DFT-r2SCAN gives Rb2Se2O7 (space group C2/c) an electron effective mass at 2° from [101] of 0.61 m₀, an electron effective mass m<sub>e</sub>* along the b direction of 0.86 m₀ and an electron effective mass at 25° from the c axis of 0.87 m₀.
r2SCAN+rVV10 gives C<sub>5</sub>H<sub>4</sub>O<sub>2</sub>N<sub>4</sub> (space group P-1) an electron effective mass at 19° from the c axis of 2.6 m₀, an electron effective mass at 14° from [1−10] of 4.8 m₀ and an electron effective mass at 15° from [111] of 14 m₀.
r2SCAN+U+rVV10 predicts that K<sub>2</sub>VCl<sub>6</sub> (space group Pnnm) has a m<sub>e</sub>*[100] of 1.2 m₀, an electron effective mass m<sub>e</sub>* along the b direction of 2.5 m₀ and an electron effective mass along [001] of 16 m₀.
r2SCAN+rVV10 gives C24H20Cd2Cl2N12O2 (space group P-1) an electron effective mass in a direction tilted 2 degrees from the a axis of 1.4 m₀ and an electron effective mass at 10° from the b axis of 16 m₀.
r2SCAN+rVV10 gives GeAtBr (space group P3m1) an electron eff. mass (ab plane) of 0.20 m₀ and an electron effective mass along [001] of 0.84 m₀.
r2SCAN+rVV10 gives RbBiH2F8 (space group P-1) an electron effective mass at 2° from [110] of 1.3 m₀, an electron effective mass at 3° from [1−10] of 1.6 m₀ and an electron effective mass at 4° from the normal to the ab plane of 3.5 m₀.
DFT-r2SCAN gives Rb<sub>2</sub>BeO<sub>2</sub> (space group C2/m) a m<sub>e</sub>* (19° from a*) of 0.43 m₀, an electron effective mass m<sub>e</sub>* along the b direction of 0.46 m₀ and an electron effective mass at 19° from the c axis of 0.51 m₀.
r2SCAN+U predicts that KMnF6 (space group P-1) has a m<sub>e</sub>* (9° from a*) of 1.8 m₀ and an electron effective mass at 2° from the b axis of 3.5 m₀.
r2SCAN+rVV10 predicts that CsK<sub>2</sub>Ca<sub>2</sub>Cl<sub>7</sub> (space group I4/mmm) has an electron eff. mass (ab plane) of 0.47 m₀ and an electron effective mass along [001] of 0.50 m₀.
r2SCAN+U gives Y<sub>2</sub>CoF<sub>8</sub> (space group C2/m) an electron effective mass at 15° from [10−1] of 25 m₀, an electron effective mass at 25° from [101] of 32 m₀ and an electron effective mass m<sub>e</sub>* along the b direction of 45 m₀.
DFT-r2SCAN gives LiTlNd2Mo4O16 (space group C2/c) an electron effective mass m<sub>e</sub>* along the b direction of 8.5 m₀, an electron effective mass in a direction tilted 9 degrees from the a axis of 15 m₀ and an electron effective mass at 9° from the normal to the ab plane of 30 m₀.
DFT-r2SCAN gives Cs2RbCdF5 (space group Immm) a m<sub>e</sub>*[100] of 0.47 m₀, an electron effective mass along [001] of 0.49 m₀ and an electron effective mass m<sub>e</sub>* along the b direction of 0.50 m₀.
r2SCAN+rVV10 predicts that C<sub>10</sub>H<sub>16</sub>O<sub>10</sub>Zn (space group P-1) has an electron effective mass m<sub>e</sub>* along the b direction of 1.0 m₀ and an electron effective mass in a direction tilted 4 degrees from the a axis of 3.6 m₀.
r2SCAN+rVV10 predicts that CmBr2Cl (space group Pm) has an electron effective mass m<sub>e</sub>* along the b direction of 33 m₀.
r2SCAN+rVV10 predicts that niobium pentoxide (space group P2<sub>1</sub>/m) has an electron effective mass m<sub>e</sub>* along the b direction of 0.75 m₀, a m<sub>e</sub>*[100] of 0.84 m₀ and an electron effective mass along [001] of 24 m₀. As measured, Nb2O5 (α) has an electron mass of 4 m_e (oxygen-deficient, n-type, Seebeck effect).
DFT-r2SCAN predicts that Cu(AsF<sub>6</sub>)F (space group Imma) has a m<sub>e</sub>*[100] of 4.2 m₀ and an electron effective mass m<sub>e</sub>* along the b direction of 17 m₀.
DFT-r2SCAN gives silver dithionate (space group P2<sub>1</sub>/c) an electron effective mass at 3° from [10−1] of 0.71 m₀, a m<sub>e</sub>* (23° from a*) of 2.1 m₀ and an electron effective mass m<sub>e</sub>* along the b direction of 2.7 m₀.
r2SCAN+rVV10 gives USnF<sub>6</sub> (space group P2/c) an electron effective mass at 3° from [101] of 13 m₀.
r2SCAN+rVV10 predicts that C<sub>8</sub>H<sub>15</sub>NO<sub>2</sub> (space group P-1) has an electron effective mass at 11° from [1−10] of 2.5 m₀, an electron effective mass at 23° from [110] of 8.7 m₀ and an electron effective mass at 3° from the normal to the ab plane of 16 m₀.
DFT-r2SCAN gives LaGaGe<sub>2</sub>O<sub>7</sub> (space group P2<sub>1</sub>/c) an electron effective mass m<sub>e</sub>* along the b direction of 0.37 m₀, an electron effective mass at 5° from the c axis of 0.39 m₀ and a m<sub>e</sub>* (5° from a*) of 0.45 m₀.
r2SCAN+U gives AlVWO<sub>6</sub> (space group P-31c) an electron eff. mass (ab plane) of 2.6 m₀ and an electron effective mass along [001] of 4.4 m₀.
DFT-r2SCAN predicts that HfTi<sub>2</sub>Pt<sub>4</sub>Sb<sub>4</sub> (space group I-42m) has an electron eff. mass (ab plane) of 1.9 m₀ and an electron effective mass along [001] of 0.53 m₀.
r2SCAN+U gives Sr2TaMoO6 (space group I4/m) an electron eff. mass (ab plane) of 0.47 m₀.
DFT-r2SCAN gives Nd<sub>2</sub>NCl<sub>2</sub>F (space group Ibam) a m<sub>e</sub>*[100] of 0.52 m₀, an electron effective mass along [001] of 0.57 m₀ and an electron effective mass m<sub>e</sub>* along the b direction of 0.95 m₀.